Computed values

formula & symmetry & functional & real relative permittivity (n² − k²) at 633 nm & ε2 at 633 nm \\
\hline
Dy2Rh3Si5 & Ibam, #72 & r2SCAN meta-GGA & 1.8 & 13 \\